Simulation summary

formula & symmetry & case & functional & result & experimental value \\
\hline
monoclinic dicopper tin trisulfide & - & pressure: 9 GPa & PET-MAD-S 1.6 (machine-learned potential) & frequency of the lowest Γ-point optical mode (negative values denote imaginary frequencies) 35.18 cm⁻¹ & - \\
YZrCu2In2 & P-6m2 & - & r2SCAN meta-GGA & frequency of the lowest Γ-point optical mode (negative values denote imaginary frequencies) 94.41 cm⁻¹ & - \\
monoclinic Sn$_2$Cd$_2$AsP$_2$Sb & #5 & - & PET-OMat-S (machine-learned potential) & frequency of the lowest Γ-point optical mode (negative values denote imaginary frequencies) 45.66 cm⁻¹ & - \\
AuI & C2/m & - & rVV10 & frequency of the lowest Γ-point optical mode (negative values denote imaginary frequencies) 33.37 cm⁻¹ & - \\
orthorhombic CoIrW$_2$ & #47 & - & DFT (PBEsol) & frequency of the lowest Γ-point optical mode (negative values denote imaginary frequencies) 93.97 cm⁻¹; electron-phonon coupling constant λ 0.333; electron mean free path λ (300 K) 10.42 nm & - \\
corderoite (Hg3S2Cl2) & I213 & - & r2SCAN meta-GGA & frequency of the lowest Γ-point optical mode (negative values denote imaginary frequencies) 26.09 cm⁻¹; direction-averaged lattice contribution to the thermal conductivity at room temperature 0.543 W m⁻¹ K⁻¹; average κ$_L$ at room temperature (isotopically pure) 0.543 W m⁻¹ K⁻¹ & - \\
orthorhombic antimony pentoxide & #43 & (001) plane strained biaxially by -1% & r2SCAN meta-GGA & frequency of the lowest Γ-point optical mode (negative values denote imaginary frequencies) 82.82 cm⁻¹; average electronic part of the relative permittivity 3.866; static refractive index n(0) averaged over directions 1.966 & unstrained Sb2O5 (phase not stated): refractive index = 2 (mean index) \\
tetragonal Al$_4$GaP$_2$As$_3$ & #119 & - & PET-OMat-S (machine-learned potential) & frequency of the lowest Γ-point optical mode (negative values denote imaginary frequencies) 73.21 cm⁻¹ & - \\